Q: What does r2SCAN+U give for Ti2O3 (Cmcm, #63)?
A: The unit-cell volume is 218.8 Å³ and the number of formula units Z is 4.

Q: What does PET-OMat-S (machine-learned potential) give for zincblende SnGe?
A: The unit-cell volume is 240.0 Å³ and the number of formula units Z is 4.

Q: What does optB88-vdW give for WMoS2Se2 (P3m1)?
A: The unit cell volume is 119.9 Å³ and the number of formula units Z is 1.

Task: estimate the MACE-MPA-0+D3(BJ) (machine-learned potential) result for MgAgPO4 (Cmcm, #63).
Answer: volume of the unit cell (28 atoms) 317.5 Å³ and volume per atom 11.34 Å³

Q: What does DFT-r2SCAN give for PbTiO3 (R3m)?
A: The unit cell volume (hexagonal axes, 15 atoms) is 187.9 Å³.

Task: estimate the DFT-PBEsol result for PdPtTe2 (Pmmm, #47).
Answer: volume of the unit cell (Z = 1) 106.6 Å³

Q: What does DFT-PBE give for NiReS4 (P2/m, #10)?
A: The cell volume (Z = 1) is 94.46 Å³.

Q: What does revTPSS give for rutile HfO2?
A: The cell volume (Z = 2) is 75.24 Å³.

Task: estimate the DFT-r2SCAN result for TiTaGe4 (F222, #22).
Answer: unit cell volume (24 atoms) 385.0 Å³

Q: What does PBE+U give for BeFe2O4 (Pnma)?
A: The unit-cell volume (Z = 4) is 271.3 Å³.

Q: What does r2SCAN+rVV10 give for Sc2SbTe5 (P2/m)?
A: The unit cell volume is 2578 Å³, the number of atoms in the cell is 80 and the volume per atom is 32.23 Å³.

Q: What does PBEsol+U give for scheelite-type YVO4 (I4_1/a, #88)?
A: The cell volume V (24 atoms) is 279.6 Å³.

Task: estimate the DFT-HSE06 result for Ag2MoI4O14 (C2/c, #15).
Answer: volume of the unit cell (84 atoms) 1289 Å³

Task: estimate the DFT-PBEsol result for NaLiPd6 (C2/m, #12).
Answer: unit cell volume (16 atoms) 234.3 Å³ and volume per atom 14.65 Å³

Q: What does PET-OMat-S (machine-learned potential) give for Sr2ZrSnO6 (P4/m, #83)?
A: The unit-cell volume is 140.2 Å³ and the number of formula units Z is 1.

Task: estimate the PW91 result for HfZr3O8 (P-4m2).
Answer: volume of the conventional unit cell 138.1 Å³ and number of atoms in the cell 12

Task: estimate the rev-vdW-DF2 result for Ge2AlTaO6 (R-3, #148).
Answer: unit cell volume (hexagonal axes, 60 atoms) 852.0 Å³

Q: What does r2SCAN+rVV10 give for Ac6NiI10 (P-1, #2)?
A: The unit cell volume (17 atoms) is 770.4 Å³.

Task: estimate the DFT-r2SCAN result for BaMg2WN4 (I-42m, #121).
Answer: unit-cell volume 236.3 Å³ and number of atoms in the cell 16

Q: What does DFT-r2SCAN give for Rb2LiAuH6 (I4/mmm, #139)?
A: The unit-cell volume (20 atoms) is 318.9 Å³ and the volume per atom is 15.95 Å³.

Q: What does DFT-r2SCAN give for MoCoGe (F-43m, #216)?
A: The cell volume V (12 atoms) is 175.6 Å³.

Q: What does DFT-PBEsol give for Zr3VN4 (Cmmm, #65)?
A: The unit cell volume is 177.0 Å³ and the number of formula units Z is 2.

Task: estimate the r2SCAN+rVV10 result for Cr3Mo3Ge2 (R32, #155).
Answer: volume of the conventional unit cell (hexagonal axes, 24 atoms) 320.8 Å³

Task: estimate the DFT-r2SCAN result for Mg2AgInSe4 (Cm, #8).
Answer: unit cell volume (Z = 2) 434.1 Å³